1. EuCu2Al [C2/m]: HISS cell volume 168.9 Å³, number of atoms in the cell 8
2. CaPb2Sn3Te6 [C2/m]: r2SCAN+rVV10 unit-cell volume (Z = 2) 787.0 Å³
3. magnesium chloroaluminate [C2/c]: r2SCAN+rVV10 unit cell volume 1113 Å³, number of formula units Z 4, volume per atom 25.30 Å³
4. magnesium gallium oxide [R3m]: r²SCAN conventional cell volume (hexagonal axes) 867.7 Å³, number of atoms in the cell 84
5. CeIBr3 [C2/m]: r2SCAN+rVV10 unit-cell volume 724.8 Å³, number of formula units Z 4
6. MoCrC2 [P-3m1]: GGA-PBEsol unit cell volume 37.01 Å³, number of formula units Z 1, volume per atom 9.252 Å³
7. HgZnSSe [P3m1]: Stillinger-Weber (force field) volume of the conventional unit cell 95.07 Å³, number of atoms in the cell 4
8. YNi2Cu4 [I4/mmm]: HSE06 cell volume 191.3 Å³, number of formula units Z 2
9. Mn2SiWO7 [Cm]: PET-OMat-S (machine-learned potential) cell volume (Z = 2) 295.8 Å³
10. Sr2HfSnO6 [Fm-3m]: GGA-PBE conventional cell volume (Z = 4) 560.5 Å³
11. Mo3GeSi2 [P4/mmm]: PET-MAD-S 1.6 (machine-learned potential) conventional cell volume 85.10 Å³, number of formula units Z 1
12. MnAs2O6 [P-31m]: r2SCAN+rVV10 unit-cell volume 92.88 Å³, number of atoms in the cell 9
13. Y3TaO7 [Cmcm]: GGA-PBEsol unit-cell volume (Z = 4) 570.9 Å³
14. YbGa6 [P4/nbm]: r²SCAN unit cell volume (Z = 2) 269.9 Å³
15. InGa4As4Sb [R3m]: MACE-MPA-0 (machine-learned potential) cell volume (hexagonal axes) 784.1 Å³, number of formula units Z 3
16. K2NaIrH6 [Fm-3m]: HSE06 unit-cell volume (Z = 4) 521.3 Å³
17. CaY2Te4 [Pnma]: r2SCAN+rVV10 cell volume V 1034 Å³, number of formula units Z 4
18. Nb2Mo3 [C2/m]: GGA-PBEsol unit cell volume (10 atoms) 161.0 Å³, volume per atom 16.10 Å³
19. Co3Ru [P-6m2]: PET-OMat-S (machine-learned potential) volume of the conventional unit cell 46.94 Å³, number of atoms in the cell 4
20. MgCdZnS3 [C222_1]: GGA-PBEsol volume of the unit cell 529.5 Å³, number of atoms in the cell 24
21. RbPuGeS3 [P2_1/m]: r2SCAN+rVV10 unit cell volume (Z = 2) 344.2 Å³, volume per atom 28.68 Å³
22. HfZr4Ag [P4/mmm]: PET-MAD-S 1.6 (machine-learned potential) volume of the conventional unit cell (6 atoms) 133.3 Å³
23. SrLiSeF [P4/nmm]: WC conventional cell volume (Z = 2) 149.8 Å³
24. Ru3Ni2Cu [P3m1]: MACE-MPA-0 (machine-learned potential) volume of the conventional unit cell (Z = 1) 76.85 Å³
25. PdAs2 [Pa-3]: GGA-PBEsol cell volume 214.5 Å³, number of formula units Z 4, volume per atom 17.87 Å³
26. monoclinic NbTe2 [C2/m]: r2SCAN+D3(BJ) unit-cell volume 475.1 Å³, number of formula units Z 6
27. W2MoTeO12 [P1]: r²SCAN volume of the unit cell 212.5 Å³, number of formula units Z 1
28. Co3IrSi4 [R3]: SevenNet-l3i5 (machine-learned potential) volume of the conventional unit cell (hexagonal axes) 278.8 Å³, number of atoms in the cell 24
29. lanthanum diselenide [P4/nmm]: r2SCAN+rVV10 volume of the unit cell (Z = 2) 153.3 Å³
30. C5FeO5 [C2/c]: r2SCAN+D3(BJ) unit cell volume 661.8 Å³, number of formula units Z 4
31. Ta5Ni [C2/m]: r²SCAN cell volume 202.3 Å³, number of atoms in the cell 12
32. Al4HfTiC5 [R3m]: GGA-PBEsol unit cell volume (hexagonal axes) 371.9 Å³, number of atoms in the cell 33